DFT results

cubic LaCuO₃ was studied in DFT-r2SCAN, where its density equals 7.34 g/cm³ and its cohesive energy equals 5.52 eV/atom.
CaYbAs (space group I4/mmm) was studied in r2SCAN+rVV10, where its density equals 6.16 g/cm³, its energy above competing phases equals 103 meV/atom, its cohesive energy equals 3.59 eV/atom and its states at Fermi level equals 0.85 per eV per atom.
Cs₂KCoCl₆ (space group Fm3̄m) was studied in DFT-PBE, where its density equals 3.16 g/cm³, its energy above competing phases equals -1 meV/atom and its cohesive energy equals 3.07 eV/atom.
Within DFT-r2SCAN, BaAuBO3 (space group Cmcm) is found to have a density of 6.86 g/cm³ and a cohesive energy of 5.53 eV/atom.
GdMoO₄Cl (space group C2/m) was studied in DFT-PBE, where its density equals 4.58 g/cm³, its energy above competing phases equals -14 meV/atom and its cohesive energy equals 5.94 eV/atom.
KSrPo₃ (space group Cmcm) (non-spin-polarized) was studied in r2SCAN+rVV10, where its density equals 5.89 g/cm³, its cohesive energy equals 2.95 eV/atom and its states at Fermi level equals 0.371 per eV per atom.
TlCuMgSe₂ (space group Cccm) was studied in DFT-PBEsol, where its density equals 6.57 g/cm³.
Within r2SCAN+rVV10, Na₃ScI₂Br₄ (space group C2/c) is found to have a density of 3.63 g/cm³, an energy above competing phases of 25 meV/atom and a cohesive energy of 3.35 eV/atom.